Simulation summary

| formula | symmetry | theory | remark | total spin moment per formula unit [μB] |
|---|---|---|---|---|
| hexagonal MoReSe₄ | P6̄m2 | LDA | - | 0.00 |
| cubic VPd₂Al | Fm3̄m | BLYP | not the ground state | 2.04 |
| CsAg2ICl2 | P21/m | r2SCAN+rVV10 | - | 0.00 |
| cubic VRh | Pm3̄m | OFR2 | - | 1.81 |
| tetragonal Rb₂ZnAlAs₂I | I4̄m2 | r2SCANh | - | 0.00 |
| orthorhombic Li₅CuS₃ | Imm2 | r2SCAN | - | 0.00 |
| cubic Cr₂₃C₆ | Fm3̄m | OFR2 | - | 0.00 |
| orthorhombic BaEr₂Te₄ | Pnma | r2SCAN+rVV10 | 4f moments left out | 0.00 |